Computed values

Task: estimate the HSEsol result for Mo₄Ti₃ (I4/mmm, No. 139) ((001) biaxial strain, ε = -0.8%).
Answer: volume per atom 15.4 Å^3/atom

Q: What does MS0 give for SnHgAg₂S₃Se (Cm, No. 8)?
A: The volume per atom is 25.5 Å^3/atom.

Q: What does DFT (r2SCAN) give for Ag₂Fr₃F₉ (P3̄m1, No. 164)?
A: The volume per atom is 20.2 Å^3/atom.

Task: estimate the hybrid DFT (HSE06) result for InCoIrHf (Imm2, No. 44).
Answer: volume per atom 16.5 Å^3/atom

Q: What does DFT (r2SCAN) give for Cr₂Ag₃O₈ (Cmce, No. 64)?
A: The volume per atom is 13.4 Å^3/atom.

Task: estimate the DFT (PBEsol) result for SnNiLa₂ (R3m, No. 160).
Answer: volume per atom 23.9 Å^3/atom

Q: What does DFT (r2SCAN) give for Ga₅InSr₃Ba₂ (P6̄m2, No. 187)?
A: The volume per atom is 29.4 Å^3/atom.

Task: estimate the r2SCAN+rVV10 result for HgBiKS₃ (P2₁/m, No. 11).
Answer: volume per atom 28.2 Å^3/atom

Task: estimate the MS0 result for RuNiAl₃ (P3m1, No. 156).
Answer: volume per atom 14.5 Å^3/atom

Task: estimate the DFT (r2SCAN) result for BiAu₂Mg₃ (P4/mmm, No. 123).
Answer: volume per atom 20.6 Å^3/atom

Q: What does PET-OMat-S (machine-learned potential) give for LuCu5 (P6/mmm)?
A: The volume per atom is 14.5 Å^3/atom.

Task: estimate the DFT (r2SCAN) result for TiHfN (P3m1, No. 156).
Answer: volume per atom 14.0 Å^3/atom

Task: estimate the DFT (r2SCAN) result for ordered Ga₀.₃₇₅Al₀.₆₂₅N (Pm, No. 6) (Pm-type order, 58% pairs of dissimilar atoms).
Answer: volume per atom 10.8 Å^3/atom

Task: estimate the DFT (r2SCAN) result for Cr₃KS₅ (C2/m, No. 12).
Answer: volume per atom 19.2 Å^3/atom

Task: estimate the DFT (r2SCAN) result for Pd3Au13 (Amm2).
Answer: volume per atom 17.0 Å^3/atom

Task: estimate the DFT (r2SCAN) result for Cu₃SiSe₂S₂ (C2, No. 5).
Answer: volume per atom 18.9 Å^3/atom